Within r2SCAN+U, Ni4(PO4)3 (I-42d) is found to have a volume of the conventional unit cell of 776.0 Å³ and a number of atoms in the cell of 76. Within DFT-r2SCAN, CaGa2Sb (P4/mmm) is found to have a cell volume V (4 atoms) of 91.82 Å³.